Computed values

Ca-Pt-Tl compound Ca2Pt2Tl in Immm, no. 71, element: H | r²SCAN | average H binding energy at interstitial sites 0.43 eV per atom | volume expansion upon H insertion 14.0 % | number of H atoms inserted per formula unit 4 | energy of the H-filled structure relative to competing phases 8 meV per atom | volume expansion per absorbed hydrogen atom 4.0 Å^3
Yb-Pd-Al compound YbPdAl2 in Cmcm, no. 63 | r²SCAN | average H binding energy at interstitial sites 0.16 eV per atom | volume expansion upon H insertion 3.2 % | number of H atoms inserted per formula unit 2 | energy of the H-filled structure relative to competing phases 156 meV per atom | average binding energy of inserted H 0.16 eV